Formula, Symmetry, Functional, Energy above the convex hull [meV per atom], E_coh [eV/atom], Density of states at the Fermi level [per eV per atom], Bare Sommerfeld coefficient [mJ/(mol K²)], Volumetric mass density [g/cm³], Heat of formation with spin-orbit effects included [eV/atom]
SrIr4P3, P4/mmm, DFT-r2SCAN, 60, 5.82, 0.32, 6.08, 11.65, -0.740